Computed values

## orthorhombic InLuO3 (No. 74)
PBEsol results
K0: 154 GPa

## tetragonal AlCaHfIr2 (No. 119)
PET-OMat-S (machine-learned potential) results
cell volume per atom: 20.3 Å^3/atom

## trigonal Pt4SSe9V (No. 156)
PBEsol+DMFT results
largest local d moment surviving at long times in the paramagnet: 1.669 Bohr magnetons
maximum short-time (τ = 0) d-shell moment: 2.253 Bohr magnetons
quasiparticle mass enhancement factor m*/mb: 2.594

## orthorhombic AlCoRuTa (No. 47)
AM05 results
cell volume per atom: 13.6 Å^3/atom

## CuGaSe2(101)/SrBi2Ta2O9(110) interface
r2SCAN+rVV10 results
ideal work of separation (W_sep): 0.72 J/m^2
shortest distance across the interface: 1.85 Å
interface dipole potential: 0.47 eV

## triclinic BLiO3Zn (No. 2), neutral vacant O site (Va_O) (site 5 of 6), 48-atom cell, from the pure elements
PBEsol results
defect formation energy: 5.33 eV

## monoclinic O4PdSb (No. 13)
HSE06 results
theoretical energy gap: 1.28 eV

## film of crystalline HfNbC2 on a-Al2O3
r2SCAN results
remark: a learned potential made the glass; this method failed its lab check
eWF: 3.788 eV

## triclinic C20H10BF2N3S4 (No. 2), Cl atom occupying a F lattice site (Cl_F), site 2i at 0.09 0.82 0.14, in equilibrium with the phases into which the crystal would decompose
r2SCAN+rVV10 with HSE06 band edges results
defect formation energy ΔHD,q (q = 0, EF = EV): 1.08 eV

## orthorhombic Ge2LaMg (No. 62)
r2SCAN results
ħω_p: 2.72 eV
rms Fermi velocity ⟨v_F²⟩^(1/2): 4.49 ×10⁵ m/s
product of resistivity and mean free path: 31.3 ×10⁻¹⁶ Ω m²
lowest free-carrier plasma energy: 1.98 eV
highest plasma frequency ωp in any direction: 3.76 eV
resistivity scaling figure of merit ρλ for the best axis: 17.6 ×10⁻¹⁶ Ω m²

## WMo3 (Ibam)
r2SCAN results
volumetric mass density: 12.18 g/cm³
E_hull (compound itself excluded from the hull): 380 meV atom⁻¹
E_coh: 5.83 eV/atom
density of states at the Fermi level: 0.83 per eV per atom

## orthorhombic Li5NaS3 (No. 44)
r2SCAN+rVV10 results
K0: 40 GPa

## orthorhombic AlGa3Sb4 (No. 38), +2.4% uniaxial strain along [001], other dimensions held
HSE06 results
lowest optical-branch frequency at the BZ center (negative for an imaginary mode): 47.37 cm-1

## Ca2Hf3S8 (C2/m)
HSE06 results
high-frequency dielectric constant: 5.58
index of refraction (n): 2.36
Δn: 0.267
sub-bandgap reflectance: 0.164
electronic dipole polarizability: 45.1 Å³ per formula unit

## rhombohedral Bi3Mg2Nb3O14 (No. 166)
r2SCAN results
ΔE(VB1–VB2): 0.00 eV

## monoclinic GeSSeSn (No. 11), sheet, 2 layers
r2SCAN+rVV10 results
cleavage energy Ecl: 0.43 J/m^2